First-principles data

Crystal & Symmetry & System & Theory & Remark & Result \\
\hline
Sb2Te3 & P-3m1 & 121Sb Mössbauer spectrum & r2SCAN+rVV10 & - & Sb IS vs. InSb -6.15 mm/s \\
Ga$_2$Si$_2$O$_7$ & P2$_1$/c & gallium self-interstitial ($\mathrm{Ga_{i}}$), at the defect's most favorable μ limit & r2SCAN with HSE06 band edges & further charges may be stable & formation energy in the +3 charge state with the Fermi level at the valence band maximum -7.09 eV; formation energy in the +2 charge state with the Fermi level at the valence band maximum -3.19 eV \\
Y$_3$Sb$_2$As & P$\bar{3}$m1 & - & r2SCAN+rVV10 & - & unscreened plasma frequency 2.27 eV; RMS Fermi velocity 7.03 ×10⁵ m/s; product of resistivity and mean free path 67.5 ×10⁻¹⁶ Ω m²; ω$_p$,min 2.20 eV; ω$_p$,max 2.31 eV; ρλ along the most favorable axis 65.4 ×10⁻¹⁶ Ω m² \\
As$_4$SiS$_8$ & F$\bar{4}$3m & pressurized to 1 GPa & DFT (r2SCAN) & - & lowest ω$_{opt}$(Γ) (< 0 if imaginary) 49.42 cm-1; mean electronic dielectric constant ε$_∞$ 10.15; direction-averaged n(0) 3.186; birefringence (n$_e$ − n$_o$) 0.000 \\